{"formula": "Sn3Co2Te3", "sg": "R-3", "xc": "r2SCAN+rVV10", "G-modulus [GPa]": 58, "Young's modulus [GPa]": 141}
{"formula": "ordered LaGe0.5Si0.5", "sg": "C2/m", "xc": "r²SCAN", "G-modulus [GPa]": 40.2, "Young's modulus [GPa]": 100, "Poisson ratio": 0.25, "ρ [g/cm3]": 5.96, "bulk modulus (K) [GPa]": 64.1, "universal anisotropy": 0.82}